We ran r2SCAN meta-GGA on Sc2WO6 (P321) and found that its calculated direct-gap volume deformation potential a<sub>V</sub> is -1.62 eV and its bulk modulus is 171 GPa.